compound  symmetry  theory  result
Sc₄MgGa₃  R-3m  r2SCAN  nearest neighbours (Sc–Ga) 2.78 Å; nearest neighbours (Sc–Mg) 2.99 Å
La₄MgAg  P4/mmm  r2SCAN  nearest neighbours (La–Ag) 3.30 Å; nearest neighbours (La–Mg) 3.43 Å
CoPa₄O₁₀  I4/m  r2SCAN+U  nearest neighbours (Pa–O) 2.29 Å; nearest neighbours (Co–O) 2.34 Å
Eu₂GeO₅  C2/c  r2SCAN  nearest neighbours (Ge–O) 1.74 Å; nearest neighbours (Eu–O) 2.26 Å
BaPdCm₂O₅  P4/mbm  r2SCAN  nearest neighbours (Pd–O) 2.00 Å; nearest neighbours (Cm–O) 2.29 Å; nearest neighbours (Ba–O) 2.96 Å
Ni₄GeP  Pnma  r2SCAN  nearest neighbours (Ni–P) 2.22 Å; nearest neighbours (Ni–Ge) 2.28 Å
Ta₂BS  P6₃/mmc  r2SCAN  nearest neighbours (Ta–B) 2.25 Å; nearest neighbours (Ta–S) 2.61 Å
BaBi2Ga2O7  C2  r2SCAN  nearest neighbours (Ga–O) 1.83 Å; nearest neighbours (Bi–O) 2.08 Å; nearest neighbours (Ba–O) 2.71 Å
Ag₂InBS₄  I-4  r2SCAN  nearest neighbours (B–S) 1.94 Å; nearest neighbours (In–S) 2.48 Å; nearest neighbours (Ag–S) 2.52 Å
SrPt4Zn8  I4/mmm  r2SCAN  nearest neighbours (Pt–Zn) 2.59 Å; nearest neighbours (Zn–Zn) 2.66 Å; nearest neighbours (Sr–Zn) 3.06 Å
Ni3Pt5  P4/mmm  r2SCAN  nearest neighbours (Ni–Pt) 2.60 Å
IrPtZn₆  Pmm2  r2SCAN  nearest neighbours (Zn–Zn) 2.55 Å; nearest neighbours (Ir–Zn) 2.61 Å; nearest neighbours (Pt–Zn) 2.65 Å
Fr₂VBr₆  I4/mmm  r2SCAN+U+rVV10  nearest neighbours (V–Br) 2.49 Å; nearest neighbours (Fr–Br) 3.77 Å
AlHf4S8  F-43m  r2SCAN  nearest neighbours (Al–S) 2.29 Å; nearest neighbours (Hf–S) 2.50 Å
Dy3Se4  I-43d  r2SCAN  nearest neighbours (Dy–Se) 2.88 Å
Cs2Cu2CrS4  P42/mcm  r2SCAN  nearest neighbours (Cr–S) 2.21 Å; nearest neighbours (Cu–S) 2.34 Å; nearest neighbours (Cs–S) 3.58 Å